Computed values

compound & theory & absorption cross section per unit volume of a small sphere in water from 400 to 700 nm [μm²/μm³] & absorption cross section per unit volume of a small sphere in water from 700 to 1350 nm [μm²/μm³] \\
\hline
rock-salt PuBi & r2SCAN+rVV10 & 13 & 5.5 \\